First-principles data

r2SCAN predicts that orthorhombic Mo12PtGe3 (space group Pmmm) has an E_f of -0.2 eV/atom.
r2SCAN predicts that monoclinic Co3SeS5 (space group P21) has an E_f of -0.4 eV/atom.
r²SCAN+rVV10 predicts that tetragonal MgCd4Te5 (space group I-4m2) has an E_f of -0.6 eV/atom.
r2SCAN gives tetragonal PuFeC2 (space group P4/nmm) an E_f of -0.1 eV/atom.